Simulation summary

[r2SCAN+rVV10] Au1 Bi1 Cs1 K1 (space group Ama2, #40): ΔHf = -0.50 eV/atom
[vdW-DF-C09] Cd4 Se1 Te3 (space group Pm, #6), neutral Cd-on-Te antisite (Cd_Te) (site 4 of 6), pure-element reservoirs, 32-atom supercell (remark: doubtful: it includes the strain energy of another functional's geometry): defect formation energy = 2.65 eV
[r2SCAN with HSE06 band edges] Cs1 H5 N2 (space group Pnma, #62), O-on-N substitution (O_N), Wyckoff position 4c at (0.49, 0.25, 0.74), chemical potentials set by the host's decomposition phases: formation energy with the Fermi level at midgap = -0.03 eV
[r2SCAN+rVV10] Cs2 Hg1 Se2 (space group Pbam, #55): rms vibrational amplitude of Cs in the a direction at 298 K = 0.186 Å, b-axis RMS displacement of Cs at 298 K = 0.165 Å, rms displacement of Cs along c at 298 K = 0.174 Å, rms vibrational amplitude of Hg in the a direction at 298 K = 0.169 Å, b-axis RMS displacement of Hg at 298 K = 0.181 Å, rms displacement of Hg along c at 298 K = 0.176 Å
[r2SCAN meta-GGA] Ge1 Zr3 (space group P42/n, #86), 600 K: ω at 50% κph accumulation (100 nm grains) = 62 1/cm, ω at 90% κph accumulation (100 nm grains) = 147 1/cm
[r2SCAN with spin–orbit coupling] In4Sn3O12 (space group P1), electrons: Seebeck coefficient S at T = 900 K and doping concentration 1e+18 cm⁻³ = -431 μV/K, Seebeck coefficient S at T = 900 K and doping concentration 1e+19 cm⁻³ = -239 μV/K, Seebeck coefficient S at T = 900 K and doping concentration 1e+20 cm⁻³ = -87 μV/K
[r2SCAN meta-GGA] MgZnTe2 (space group P3m1): ΔHf = -0.79 eV/atom
[r2SCAN meta-GGA] NiSi3 gate electrode on amorphous Al2O3 (remark: a learned potential made the glass): work function of the metal surface exposed by separating the interface = 4.717 eV, unrelaxed work of adhesion = 1.560 J/m²
[HSE06 hybrid DFT] Sm(HCO2)3 (samarium triformate) (space group R3m, #160): high-frequency relative permittivity = 2.84, n = 1.69, optical birefringence = 0.018, reflectance in the transparent region below the gap = 0.065, electronic polarizability αe = 11.6 Å³ per formula unit
[MACE-MPA-0 (machine-learned potential)] Cu1 O3 Pt1 (space group Cmmm, #65): B0 = 141 GPa
[r2SCAN meta-GGA] B4 Eu1 Ir4 (space group P42/n, #86), (100) surface (remark: on (100), nearest to Eu and Ir): dissociative chemisorption energy of CH4 with fragments on neighbouring sites at the r²SCAN level = 0.31 eV
[r2SCAN meta-GGA] Mn1 Nb5 Ru6 (space group Immm, #71): product of resistivity and electron mean free path along the least favourable axis = 28.7 ×10⁻¹⁶ Ω m²
[r2SCAN shifted to the HSE06 gap] B2 Mg1 O7 U1 (space group Pbcm, #57): refractive index for 589 nm light polarised parallel to the a-axis = 1.76, RI at 589 nm (along b) = 1.74, c-axis refractive index at 589 nm = 1.78
[r2SCAN+U] Li3 Mo1 O4 (space group Pmmn, #59): mean atomic volume = 10.2 Å³/atom
[r2SCAN shifted to the HSE06 gap] NaTmP2O7 (space group C2): refractive index at 589 nm at 35° to the c axis = 1.61, principal refractive index at 589 nm (46° from a) = 1.62, RI at 589 nm (along b) = 1.63
[r2SCAN with HSE06's shift] amorphous Sn77Zn13W10 oxide (remark: a learned potential made the glass): calculated Tauc gap = 2.836 eV, RI at 633 nm = 2.046
[r2SCAN+rVV10 with HSE06 band edges] Cd1 Ga1 S1 Sb1 (space group R3m, #160), Mg-on-Ga substitution (Mg_Ga), at the defect's most favorable μ limit: formation energy with the Fermi level at midgap = 1.57 eV
[r2SCAN meta-GGA] Ni3 Sb2 Te2 (space group C2/m, #12): ωp = 4.51 eV, √⟨v_F²⟩ = 5.35 ×10⁵ m/s, figure of merit ρ0λ = 14.0 ×10⁻¹⁶ Ω m², lowest Drude plasma frequency = 3.13 eV, largest principal value of ωp = 5.20 eV, figure of merit ρλ along the optimal transport axis = 10.8 ×10⁻¹⁶ Ω m²
[r2SCAN+rVV10 shifted to the HSE06 gap] K2 Np1 Se3 (space group C2/m, #12): n∞ = 2.24, high-frequency relative permittivity = 5.03, real part of the complex refractive index at 589 nm = 2.43, long-wavelength birefringence = 0.140, optical birefringence at 589 nm = 0.243, lowest photon energy with direct absorption coefficient α_dir ≥ 1 μm⁻¹ = 2.52 eV
[MS0] S4 Se2 V3 (space group P3m1, #156): net spin moment = 0.33 μB/atom
[r2SCAN and r2SCAN+rVV10] CdC2H3PO3·H2O (space group Pmn21, #31): high-frequency relative permittivity = 2.80, ionic dielectric constant = 3.57, n = 1.67, optical birefringence = 0.102, reflectance in the transparent region below the gap = 0.064, electronic polarizability αe = 11.6 Å³ per formula unit
[r2SCAN meta-GGA] As1 Os1 Zr1 (space group P-62m, #189), (10-10) surface, 5.7 Å thick layer: average nearest-neighbor distance = 2.541 Å, vertical distance between the film's topmost and bottommost nuclei = 4.299 Å, minimum interatomic distance = 2.449 Å
[r2SCAN+U] Co2P2O7·2H2O (space group P21/c, #14): 3d orbital population per Co atom (occupied states) = 7.2, VBM-referenced center of mass of the occupied Co 3d partial DOS = -2.22 eV, 1s orbital population per H atom (occupied states) = 0.3, VBM-referenced center of mass of the occupied H 1s partial DOS = -7.50 eV, 3p orbital population per P atom (occupied states) = 1.1, VBM-referenced center of mass of the occupied P 3p partial DOS = -6.02 eV
[r2SCAN+rVV10] Ba1 Mg1 P1 Ru1 (space group P4/nmm, #129): ε″ (interband, 3 eV) = 9.5, ε″ (interband, 5 eV) = 5.0